Calculated properties

InB4O7 (space group Pmn21) by DFT-r2SCAN => electron effective mass 7.10 electron masses
HfRuPtGa (space group #119) by DFT-r2SCAN => interband ε2 (3 eV) 18, interband ε2 (5 eV) 13
Pd5PtZn4 (space group #123) by DFT-r2SCAN => states at Fermi level with spin-orbit coupling 0.33 per eV per atom
BaTa2O6 (space group #51), n-type conduction by HSE06+SOC => Seebeck coefficient at 300 K (doping 1e+18 per cm³) -543 μV/K, Seebeck coefficient at 300 K (doping 1e+19 per cm³) -346 μV/K, Seebeck coefficient at 300 K (doping 1e+20 per cm³) -158 μV/K, Seebeck coefficient at 300 K (doping 1e+21 per cm³) -30 μV/K
TmRuB2 (space group Pnma), (100) surface, ending in Tm over 2 B by DFT-r2SCAN => outer atoms move out from slab middle (Tm) -0.11 Å
Li4TiTe3O12 (space group #3) by DFT-r2SCAN => distance to the next valence band 1.21 eV
BaGd2CrO5 (space group Immm) by DFT-HSE06 => computed gap of one spin 3.60 eV
Cs3CmSb2O6 (space group P-3m1) by DFT-r2SCAN => hole mass (in the ab plane) 1.3 m_e, hole mass (along c) 2.5 m_e
RbKNaSb (space group #216), (110) surface plane, d_slab = 5.8 Å by DFT-HSE06 => mean distance to the nearest neighbour 3.206 Å, distance between the film's outermost nuclei 3.905 Å, shortest distance between two atoms 2.995 Å
ZnIn2TeSe3 (space group P1) by r²SCAN+rVV10 => electron density of states mass 0.14 m_e, effective density of conduction states at 300 K 1.4e+18 per cm³, distance to the next conduction band 1.12 eV, hole mass 0.42 m_e, hole density of states mass 0.77 m_e, effective density of valence states at 300 K 1.7e+19 per cm³
tetragonal Sn(101)/tetragonal TiAl(101) interface, fit 3 by r²SCAN+rVV10 => work of separation 2.19 J/m², shortest distance across 2.74 Å, contact potential 0.0461 eV
Ti16N17 (space group P-1) by r²SCAN+rVV10 => density 5.25 g/cm³, energy above competing phases -6 meV/atom, cohesive energy 6.85 eV/atom, states at Fermi level 0.31 per eV per atom
Mg2WRh3 (space group #123) by DFT-r2SCAN => unscreened plasma energy of free electrons 5.94 eV, least unscreened plasma energy over polarisations 5.60 eV, lowest plasmon 12.72 eV, plasmonic quality −ε1/ε2 at 633 nm 0.37, sunlight absorbed by an opaque piece 36 %, daylight through a 10 nm film 23 %
Cu2AlBSe4 (space group I-4) by DFT-r2SCAN => rms displacement along one axis (B, 0 K) 5.9 pm, rms displacement along one axis (B, 300 K) 8.7 pm, rms displacement along one axis (Al, 0 K) 5.1 pm, rms displacement along one axis (Al, 300 K) 8.8 pm, rms displacement along one axis (Cu, 0 K) 5.1 pm, rms displacement along one axis (Cu, 300 K) 11.6 pm
tetragonal PdS, Nd dopant on a Pd site, Wyckoff position 4j (0.47, 0.26, 0), chemical potential limit giving the lowest defect formation energy by r²SCAN with HSE06 band edges (remark: further charges may be stable) => formation energy with Fermi level in mid gap 0.83 eV
Au(111)/Al2O3(11−20) (corundum structure) stack by r²SCAN+rVV10 (remark: this method failed a lab check: a work of adhesion's change between two substrates) => work of separation 0.67 J/m², work of adhesion (at most twice the metal's surface energy) 0.67 J/m², contact angle 117 degrees; vs measured: Au on Al2O3 (α): work of adhesion = 0.53 J/m² (solid metal, hydrogen atmosphere, high temperature, contact angle)